[PET-OMat-S (machine-learned potential)] Pd2Cu3In3 (P-62m, no. 189) (remark: doubtful: it relaxed to a cell whose proportions differ from the given one's by over 8%): B0 = 97 GPa
[r2SCAN] Ba4AgO (Cmcm, no. 63): B0 = 12 GPa
[r2SCAN] Ta6WFe5 (Cmmm): B0 = 204 GPa
[r2SCAN] ScNb2Tc2 (I4/mmm, no. 139): B0 = 172 GPa
[r2SCAN+rVV10] Li2Sr3Ge3 (Cmcm): B0 = 37 GPa
[r2SCAN] Mg3Rh2Au (P4/mmm, no. 123): B0 = 116 GPa
[PBEsol] TiNbP2 (R3m, no. 160): B0 = 169 GPa
[MACE-MPA-0 (machine-learned potential)] Cs3In3As2 (R-3m, no. 166): B0 = 14 GPa